With r2SCAN, we obtain for monoclinic MgZn2Se3 [Cc] an electrons per atom (filled shells, Zn 3d) of 10, a band centre from the valence band top (filled shells, Zn 3d) of -6.11 eV, an electrons per atom (filled shells, Se 4p) of 5.3 and a band centre from the valence band top (filled shells, Se 4p) of -2.06 eV.
With r2SCAN, we obtain for cubic TiNbVIr [F-43m] an electrons per atom (filled shells, Ir 5d) of 7.8 and a band centre from the Fermi level (filled shells, Ir 5d) of -3.64 eV.
With r2SCAN+U, we obtain for rhombohedral Ba2Ni(BO3)2 [R-3m] an electrons per atom (filled shells, Ba 5p) of 5.9, a band centre from the valence band top (filled shells, Ba 5p) of -10.55 eV, an electrons per atom (filled shells, Ni 3d) of 8.2, a band centre from the valence band top (filled shells, Ni 3d) of -2.65 eV, an electrons per atom (filled shells, B 2p) of 1.1 and a band centre from the valence band top (filled shells, B 2p) of -4.20 eV.
With r2SCAN+rVV10, we obtain for C12H10MnN2O6 [C2/c] an electrons per atom (filled shells, N 2p) of 3.3, a band centre from the valence band top (filled shells, N 2p) of -5.30 eV, an electrons per atom (filled shells, H 1s) of 0.5, a band centre from the valence band top (filled shells, H 1s) of -7.42 eV, an electrons per atom (filled shells, Mn 3d) of 5.2 and a band centre from the valence band top (filled shells, Mn 3d) of -1.77 eV.
With r2SCAN+U, we obtain for tetragonal Ba2LaCu3O6 [P4/mmm] an electrons per atom (filled shells, Cu 3d) of 9.4, a band centre from the valence band top (filled shells, Cu 3d) of -3.48 eV, an electrons per atom (filled shells, O 2p) of 5.1 and a band centre from the valence band top (filled shells, O 2p) of -2.50 eV.
Calculations on orthorhombic Ba2MnScTe5 [Cmc21] with r2SCAN+rVV10 yield an electrons per atom (filled shells, Ba 5p) of 6.0, a band centre from the Fermi level (filled shells, Ba 5p) of -12.91 eV, an electrons per atom (filled shells, Mn 3d) of 5.4, a band centre from the Fermi level (filled shells, Mn 3d) of -3.08 eV, an electrons per atom (filled shells, Sc 3d) of 1.7 and a band centre from the Fermi level (filled shells, Sc 3d) of -1.86 eV.
With r2SCAN, we obtain for orthorhombic SrMgCu2Zn [Imm2] an electrons per atom (filled shells, Cu 3d) of 9.9, a band centre from the Fermi level (filled shells, Cu 3d) of -2.94 eV, an electrons per atom (filled shells, Zn 3d) of 10 and a band centre from the Fermi level (filled shells, Zn 3d) of -7.48 eV.
Calculations on triclinic La3RuAl [P-1] with r2SCAN yield an electrons per atom (filled shells, La 5d) of 2.2, a band centre from the Fermi level (filled shells, La 5d) of -1.68 eV, an electrons per atom (filled shells, La 4f) of 0.2, a band centre from the Fermi level (filled shells, La 4f) of -1.46 eV, an electrons per atom (filled shells, Ru 4d) of 7.4 and a band centre from the Fermi level (filled shells, Ru 4d) of -2.20 eV.
With r2SCAN, we obtain for tetragonal CuAl2AsSe2 [I-4m2] an electrons per atom (filled shells, Cu 3d) of 9.8, a band centre from the valence band top (filled shells, Cu 3d) of -1.60 eV, an electrons per atom (filled shells, Al 3p) of 1.7, an electrons per atom (filled shells, As 4s) of 1.4, a band centre from the valence band top (filled shells, As 4s) of -11.61 eV and an electrons per atom (filled shells, As 4p) of 4.0.
With r2SCAN, we obtain for hexagonal Y3Mg3Ir2Ga [P-62m] an electrons per atom (filled shells, Y 4d) of 2.2, a band centre from the Fermi level (filled shells, Y 4d) of -2.35 eV, an electrons per atom (filled shells, Ir 5d) of 8.3, a band centre from the Fermi level (filled shells, Ir 5d) of -2.39 eV, an electrons per atom (filled shells, Ga 4s) of 1.5 and a band centre from the Fermi level (filled shells, Ga 4s) of -6.61 eV.
Calculations on trigonal Y3BiS2 [P-3m1] with r2SCAN yield an electrons per atom (filled shells, Y 4d) of 2.1, an electrons per atom (filled shells, Bi 6s) of 1.6, a band centre from the Fermi level (filled shells, Bi 6s) of -11.30 eV, an electrons per atom (filled shells, Bi 6p) of 3.8, a band centre from the Fermi level (filled shells, Bi 6p) of -2.71 eV and an electrons per atom (filled shells, S 3p) of 4.7.
Calculations on monoclinic Ba4AgTlI2 [P2/m] with r2SCAN+rVV10 yield an electrons per atom (filled shells, Ba 5p) of 6.0, a band centre from the Fermi level (filled shells, Ba 5p) of -14.59 eV, an electrons per atom (filled shells, Ag 4d) of 9.9, a band centre from the Fermi level (filled shells, Ag 4d) of -4.99 eV, an electrons per atom (filled shells, Tl 6s) of 1.7 and a band centre from the Fermi level (filled shells, Tl 6s) of -6.24 eV.
Calculations on orthorhombic Pd3PtSb2 [Cmc21] with r2SCAN yield an electrons per atom (filled shells, Pd 4d) of 9.4, a band centre from the Fermi level (filled shells, Pd 4d) of -3.06 eV, an electrons per atom (filled shells, Pt 5d) of 9.1, a band centre from the Fermi level (filled shells, Pt 5d) of -3.69 eV, an electrons per atom (filled shells, Sb 5s) of 1.6 and a band centre from the Fermi level (filled shells, Sb 5s) of -10.31 eV.
With r2SCAN+rVV10, we obtain for triclinic C17H14BrNO4 [P-1] an electrons per atom (filled shells, N 2p) of 3.6, a band centre from the valence band top (filled shells, N 2p) of -6.22 eV, an electrons per atom (filled shells, Br 4p) of 5.0 and a band centre from the valence band top (filled shells, Br 4p) of -2.68 eV.
With r2SCAN, we obtain for cubic Ba2MgRuO6 [Fm-3m] an electrons per atom (filled shells, Ba 5p) of 5.9, a band centre from the Fermi level (filled shells, Ba 5p) of -10.82 eV, an electrons per atom (filled shells, Ru 4d) of 5.5, a band centre from the Fermi level (filled shells, Ru 4d) of -4.85 eV, an electrons per atom (filled shells, O 2p) of 5.1 and a band centre from the Fermi level (filled shells, O 2p) of -2.64 eV.
Calculations on orthorhombic GdUTe6 [Amm2] with r2SCAN+rVV10 yield an electrons per atom (filled shells, Gd 5d) of 2.0, an electrons per atom (filled shells, Gd 4f) of 7.1, a band centre from the Fermi level (filled shells, Gd 4f) of -5.67 eV, an electrons per atom (filled shells, U 6d) of 2.4, an electrons per atom (filled shells, U 5f) of 3.1 and a band centre from the Fermi level (filled shells, U 5f) of -0.41 eV.
With r2SCAN+rVV10, we obtain for RbHgGeSe3 [C2/m] an electrons per atom (filled shells, Ge 4p) of 2.4, an electrons per atom (filled shells, Se 4p) of 4.7 and a band centre from the valence band top (filled shells, Se 4p) of -2.15 eV.
Calculations on MnNi7As2Te2 [I4/mmm] with r2SCAN yield an electrons per atom (filled shells, As 4p) of 3.7, a band centre from the Fermi level (filled shells, As 4p) of -3.89 eV, an electrons per atom (filled shells, Te 5s) of 1.9, a band centre from the Fermi level (filled shells, Te 5s) of -12.04 eV, an electrons per atom (filled shells, Te 5p) of 4.2 and a band centre from the Fermi level (filled shells, Te 5p) of -4.09 eV.
Calculations on rhombohedral LaIn3Te4 [R-3m] with r2SCAN+rVV10 yield an electrons per atom (filled shells, Te 5s) of 1.7, a band centre from the Fermi level (filled shells, Te 5s) of -11.35 eV, an electrons per atom (filled shells, Te 5p) of 4.3 and a band centre from the Fermi level (filled shells, Te 5p) of -2.92 eV.
With r2SCAN+U, we obtain for orthorhombic CdNiPt2O6 [Cmmm] an electrons per atom (filled shells, Cd 4d) of 9.9, a band centre from the valence band top (filled shells, Cd 4d) of -7.45 eV, an electrons per atom (filled shells, Ni 3d) of 8.4, a band centre from the valence band top (filled shells, Ni 3d) of -2.54 eV, an electrons per atom (filled shells, Pt 5d) of 7.6 and a band centre from the valence band top (filled shells, Pt 5d) of -4.48 eV.
Calculations on rhombohedral SrRu(BO3)2 [R-3] with r2SCAN yield an electrons per atom (filled shells, Ru 4d) of 5.9, a band centre from the valence band top (filled shells, Ru 4d) of -3.76 eV, an electrons per atom (filled shells, B 2p) of 1.0, a band centre from the valence band top (filled shells, B 2p) of -6.24 eV, an electrons per atom (filled shells, O 2p) of 5.0 and a band centre from the valence band top (filled shells, O 2p) of -4.66 eV.
With r2SCAN, we obtain for trigonal LaMgPt2Ge2 [P-3m1] an electrons per atom (filled shells, La 5d) of 2.1, a band centre from the Fermi level (filled shells, La 5d) of -2.58 eV, an electrons per atom (filled shells, La 4f) of 0.2, a band centre from the Fermi level (filled shells, La 4f) of -1.85 eV, an electrons per atom (filled shells, Pt 5d) of 9.1 and a band centre from the Fermi level (filled shells, Pt 5d) of -3.63 eV.
Calculations on trigonal BaMgBiH [P3m1] with r2SCAN+rVV10 yield an electrons per atom (filled shells, H 1s) of 1.6 and a band centre from the valence band top (filled shells, H 1s) of -3.01 eV.
With r2SCAN+rVV10, we obtain for triclinic GaSb2Te2Cl4 [P-1] an electrons per atom (filled shells, Ga 4s) of 0.9, a band centre from the valence band top (filled shells, Ga 4s) of -9.84 eV, an electrons per atom (filled shells, Ga 4p) of 1.5, an electrons per atom (filled shells, Sb 5s) of 1.9, a band centre from the valence band top (filled shells, Sb 5s) of -8.82 eV and an electrons per atom (filled shells, Sb 5p) of 2.7.
Calculations on orthorhombic AuGeSi [Pmm2] with r2SCAN yield an electrons per atom (filled shells, Si 3p) of 2.8 and a band centre from the Fermi level (filled shells, Si 3p) of -3.55 eV.
With r2SCAN, we obtain for orthorhombic Sc6PtGa2 [Immm] an electrons per atom (filled shells, Sc 3d) of 1.8, a band centre from the Fermi level (filled shells, Sc 3d) of -1.20 eV, an electrons per atom (filled shells, Pt 5d) of 8.9, a band centre from the Fermi level (filled shells, Pt 5d) of -3.55 eV, an electrons per atom (filled shells, Ga 4s) of 1.2 and a band centre from the Fermi level (filled shells, Ga 4s) of -6.33 eV.
Calculations on tetragonal La2MgAg4Al3 [P-4m2] with r2SCAN yield an electrons per atom (filled shells, La 5d) of 2.2, a band centre from the Fermi level (filled shells, La 5d) of -1.82 eV, an electrons per atom (filled shells, La 4f) of 0.1, a band centre from the Fermi level (filled shells, La 4f) of -1.50 eV, an electrons per atom (filled shells, Ag 4d) of 9.7 and a band centre from the Fermi level (filled shells, Ag 4d) of -5.38 eV.
Calculations on Pb6LaO7Cl [C2/m] with r2SCAN+rVV10 yield an electrons per atom (filled shells, La 4f) of 0.2, a band centre from the valence band top (filled shells, La 4f) of -1.60 eV, an electrons per atom (filled shells, O 2p) of 4.9, a band centre from the valence band top (filled shells, O 2p) of -2.14 eV, an electrons per atom (filled shells, Cl 3p) of 5.5 and a band centre from the valence band top (filled shells, Cl 3p) of -2.23 eV.
With r2SCAN, we obtain for Rh2In3 [P-3m1] an electrons per atom (filled shells, Rh 4d) of 8.5, a band centre from the Fermi level (filled shells, Rh 4d) of -2.20 eV, an electrons per atom (filled shells, In 5s) of 1.0, a band centre from the Fermi level (filled shells, In 5s) of -6.16 eV, an electrons per atom (filled shells, In 5p) of 1.9 and a band centre from the Fermi level (filled shells, In 5p) of -3.43 eV.
Calculations on rhombohedral Tl3U3ZrS8 [R-3m] with r2SCAN+rVV10 yield an electrons per atom (filled shells, Zr 4d) of 2.6, an electrons per atom (filled shells, S 3p) of 4.5 and a band centre from the Fermi level (filled shells, S 3p) of -4.04 eV.
With r2SCAN+rVV10, we obtain for tetragonal Cs2CaYbP2 [P-4m2] an electrons per atom (filled shells, Cs 5p) of 5.9, a band centre from the Fermi level (filled shells, Cs 5p) of -11.00 eV, an electrons per atom (filled shells, Yb 5d) of 1.7, a band centre from the Fermi level (filled shells, Yb 4f) of -0.06 eV and an electrons per atom (filled shells, P 3p) of 4.5.
Calculations on tetragonal Zr2FePd9 [P4/mmm] with r2SCAN yield an electrons per atom (filled shells, Zr 4d) of 2.8, a band centre from the Fermi level (filled shells, Zr 4d) of -3.23 eV, an electrons per atom (filled shells, Fe 3d) of 6.3, a band centre from the Fermi level (filled shells, Fe 3d) of -4.23 eV, an electrons per atom (filled shells, Pd 4d) of 9.3 and a band centre from the Fermi level (filled shells, Pd 4d) of -3.12 eV.